DFT results

PET-OMAD-S+D3(BJ) (machine-learned potential) gives Cd$_{5}$MgTe$_{6}$ (P3m1) a unit cell volume (Z = 1) of 393.8 Å³ and a volume per atom of 32.82 Å³.
r²SCAN+rVV10 predicts that BaLiTe$_{3}$Y (Cmcm) has a unit cell volume (Z = 4) of 767.5 Å³ and a volume per atom of 31.98 Å³.
r2SCAN gives calcite-type aluminium orthoborate a volume of the conventional unit cell (hexagonal axes) of 237.3 Å³ and a number of atoms in the cell of 30.
PBEsol gives delafossite CuAlO2 (R-3m) a volume of the conventional unit cell (hexagonal axes) of 119.0 Å³ and a number of formula units Z of 3.
PET-MAD-S 1.6 (machine-learned potential) gives BaSrPt (P4/nmm) a unit-cell volume of 201.7 Å³, a number of formula units Z of 2 and a volume per atom of 33.62 Å³.
r2SCAN predicts that BaGaN (Cmcm) has a conventional cell volume (Z = 4) of 272.4 Å³ and a volume per atom of 22.70 Å³.
r2SCAN predicts that AuCa$_{4}$Mg (C2/c) has a conventional cell volume (24 atoms) of 804.2 Å³.
r2SCAN gives Cs2CuCoS2Cl (I-4m2) a conventional cell volume (Z = 2) of 358.4 Å³.
SCAN gives titanium monoaluminide (TiAl) (R-3m) a volume of the conventional unit cell (hexagonal axes) of 99.52 Å³ and a number of formula units Z of 3.
PBE gives cubic perovskite yttrium monoaluminate a volume of the conventional unit cell (Z = 1) of 50.99 Å³.
HSE06 gives Br$_{2}$IK (R-3m) a volume of the unit cell (hexagonal axes, Z = 3) of 459.4 Å³.
PBE+U predicts that Ba2FeCrF9 (P21) has a unit cell volume of 409.8 Å³ and a number of atoms in the cell of 26.
PBE+SOC predicts that niobium(III) nitride (NbN) (Fm-3m) has a volume of the conventional unit cell (Z = 4) of 88.31 Å³.
r2SCAN predicts that HfPt$_{2}$ (Fmmm) has a unit cell volume (12 atoms) of 206.0 Å³.
HSE06 gives LaOsSi3 (I4mm) a volume of the unit cell (Z = 2) of 181.4 Å³ and a volume per atom of 18.14 Å³.
MACE-MPA-0 (machine-learned potential) gives CoGaHfRh (F-43m) a unit cell volume (16 atoms) of 233.5 Å³ and a volume per atom of 14.59 Å³.
WC gives B1 indium mononitride a volume of the conventional unit cell (8 atoms) of 101.3 Å³.
r²SCAN+rVV10 gives BiK$_{2}$Se$_{4}$Y (P2/m) a conventional cell volume (Z = 1) of 234.2 Å³ and a volume per atom of 29.28 Å³.
PBEsol gives IrPd$_{3}$ (I4/mmm) a cell volume (8 atoms) of 114.8 Å³.
PBEsol gives O$_{6}$RuSr$_{3}$ (C2/m) a cell volume (20 atoms) of 288.8 Å³ and a volume per atom of 14.44 Å³.
LAK predicts that CsGdZnTe3 (Cmcm) has a unit cell volume of 930.2 Å³ and a number of atoms in the cell of 24.
rev-vdW-DF2 predicts that ThOS (P4/nmm) has a cell volume of 106.3 Å³ and a number of formula units Z of 2.
r²SCAN+rVV10 predicts that Rb$_{3}$S$_{3}$Sb (P2$_{1}$3) has a unit-cell volume of 932.4 Å³ and a number of formula units Z of 4.
vdW-DF-cx gives MgSe$_{6}$Zn$_{5}$ (P-62m) a unit cell volume (Z = 1) of 277.5 Å³.